crystal  space group  functional  result
La2MgMoO6  P2_1/c, no. 14  r²SCAN+U  conduction-band effective mass at 6° from the a axis 21 m_e; electron effective mass at 6° from c* 21 m_e
Al3B2As5  Imm2  DFT (r2SCAN)  heat of formation -0.26 eV atom⁻¹